Computed values

PBEsol predicts that BeCdSSe (space group No. 156) has a me* of 0.15 m0.

PBE gives InAlPAs (space group No. 6) a me* of 0.08 m0.

LDA gives GaAl2P3 (space group No. 119) (under uniaxial strain of +0.8% in the [001] direction) a me* of 0.33 m0.

PBEsol predicts that cubic GaP ((001) biaxial strain, ε = +1.2%) has a me* of 0.31 m0. Measurements on GaP (F-43m) find an electron mass of 0.25 m_e (n-type, cyclotron mass, B along [100], pulsed-field cyclotron resonance).

PBE gives LiHf2N3 (space group Immm) a me* of 0.35 m0.

r2SCAN gives zinc-blende BP ((111) biaxial strain, ε = -1.5%) a me* of 0.31 m0. When unstrained BP (zincblende, F-43m) is measured, the electron mass is 0.67 m_e (300 K).

PW91 gives zinc-blende CdTe (space group F-43m) (+2.4% biaxial strain in the (001) plane) a me* of 0.06 m0. In the lab, unstrained CdTe (F-43m) shows an electron mass of 0.096 m_e (298 K, density-of-states).

PBEsol predicts that BN (space group No. 216) ((001) biaxial strain, ε = -2%) has a me* of 0.38 m0.

SCAN predicts that CdHgZn2S2Se2 (space group P3m1) (1 + 1 superlattice) has a me* of 0.10 m0.

SCAN predicts that NaTaN2 (space group No. 166) has a me* of 0.61 m0.

GFN1-xTB (tight binding) gives 2H-SiC (space group P63mc) (+2.25% shear strain between [1-100] and [0001]) a me* of 0.55 m0. When unstrained SiC (α, wurtzite, P63mc) is measured, the electron mass is 0.6 m_e.

PBE+D3(BJ) gives Mg2ZnO3 (space group No. 139) ((001) biaxial strain, ε = +0.75%) a me* of 0.29 m0.

PBE predicts that cubic Rb2Se (+2.4% equibiaxial strain in (001), other strain components zero) has a me* of 0.32 m0.

r2SCAN predicts that B3PS2 (space group R3m) has a me* of 0.44 m0.

PBEsol gives O3-NaScO2 (space group No. 166) a me* of 1.11 m0.

GLLB-SC predicts that BeSO4 (space group No. 82) ((001) biaxial strain, ε = +2.4%) has a me* of 0.66 m0.

r2SCAN gives ceria (CeO2) ((001) biaxial strain, ε = +1.5%) (remark: doubtful) a me* of 3.42 m0.

PBE predicts that Cs4I3Cl (space group Im-3m) has a me* of 0.30 m0.

LDA gives Ga2AlN3 (space group No. 156) a me* of 0.22 m0.

LDA predicts that Cu2O (space group No. 224) (P = 8 GPa) has a me* of 0.87 m0. Measurements on Cu2O (Pn-3m) at ambient pressure find an electron mass of 0.99 m_e.

LDA predicts that GaBP2 (space group R3m) (remark: doubtful: the gap is so narrow that the bands may be inverted) has a me* of 0.31 m0.

PBEsol gives rutile HfO2 a me* of 0.74 m0.

WC predicts that T2-MgAl2C2 (space group No. 164) has a me* of 0.35 m0.

r2SCAN gives PbSn(BO3)2 (space group R-3) a me* of 0.54 m0.